Calculated properties

Q: What does r²SCAN give for 2H-TaLiS2 (P63/mmc)?
A: The unit-cell volume (8 atoms) is 125.3 Å³ and the volume per atom is 15.66 Å³.

Task: estimate the r²SCAN+rVV10 result for Lu2SnO4 (P212121).
Answer: unit-cell volume 401.2 Å³ and number of atoms in the cell 28

Task: estimate the MACE-MPA-0+D3(BJ) (machine-learned potential) result for CsNaO8BrCl (R3m).
Answer: unit-cell volume (hexagonal axes, 36 atoms) 621.9 Å³

Q: What does r²SCAN+rVV10 give for Pb2SnTiO6 (P4/mmm)?
A: The unit-cell volume (10 atoms) is 127.1 Å³.